DFT results

AgPt (P-3m1)
functional: PET-OMAD-S (machine-learned potential)
remark: without LO-TO splitting
top zone-centre optical mode: 185 1/cm

magnesium germanium nitride (R-3m)
functional: GGA-PBEsol
remark: without LO-TO splitting
top zone-centre optical mode: 670 1/cm

NaDyTi2O6 (R3)
functional: r²SCAN
remark: without LO-TO splitting
top zone-centre optical mode: 825 1/cm

K2UGeO6 (P42/m)
functional: r2SCAN+rVV10
remark: without LO-TO splitting
top zone-centre optical mode: 845 1/cm

ScAg2 (I4/mmm), +1.5% uniaxial strain along [110]
functional: PET-OMat-S (machine-learned potential)
remark: without LO-TO splitting
top zone-centre optical mode: 203 1/cm

CsCl-type RuGa
functional: vdW-DF-cx
remark: without LO-TO splitting
top zone-centre optical mode: 222 1/cm

NaZnAs (P4/nmm)
functional: PET-OMAD-S (machine-learned potential)
remark: without LO-TO splitting
top zone-centre optical mode: 223 1/cm

B1 zirconium monocarbide, at 4 GPa
functional: MACE-MPA-0 (machine-learned potential)
remark: without LO-TO splitting
top zone-centre optical mode: 372 1/cm
experiment: ZrC (Fm-3m) at ambient pressure: zone-centre TO phonon 13 THz (zone-centre optical mode, TO and LO not distinguished)